[PBE0] HfBa2S4 [I4/mmm]: volume of the conventional unit cell = 382.0 Å³, number of formula units Z = 2
[r2SCAN meta-GGA] IrLaAsO [P4/nmm]: volume of the conventional unit cell (8 atoms) = 145.8 Å³, volume per atom = 18.22 Å³
[PET-OMAD-S (machine-learned potential)] Pt2GeSi [Pmn21]: volume of the conventional unit cell = 124.0 Å³, number of atoms in the cell = 8
[r2SCAN+rVV10] VTl3Se4 [I-43m]: volume of the conventional unit cell (16 atoms) = 461.6 Å³
[r2SCAN+rVV10] Sr6PbZrB6O18 [R-3]: volume of the conventional unit cell (hexagonal axes) = 1250 Å³, number of formula units Z = 3
[r2SCAN meta-GGA] Hf6O [P-31c]: volume of the conventional unit cell = 271.9 Å³, number of formula units Z = 2
[PET-OMat-S (machine-learned potential)] RuCo2Al [Fm-3m]: volume of the conventional unit cell (16 atoms) = 199.3 Å³, volume per atom = 12.46 Å³
[TPSS] GeSi2 [P-3m1]: volume of the conventional unit cell = 127.7 Å³, number of formula units Z = 2
[HISS] WRu3Co2 [P-6m2] (remark: doubtful): volume of the conventional unit cell (Z = 1) = 83.48 Å³, volume per atom = 13.91 Å³
[DFT-LDA] CdZnO2 [R-3m]: volume of the conventional unit cell (hexagonal axes) = 130.6 Å³, number of formula units Z = 3, volume per atom = 10.88 Å³
[PET-OMat-S (machine-learned potential)] half-Heusler SnPtHf: volume of the conventional unit cell = 259.6 Å³, number of atoms in the cell = 12
[r2SCAN+rVV10] Cu2CrS4 [P-42m]: volume of the conventional unit cell (7 atoms) = 138.9 Å³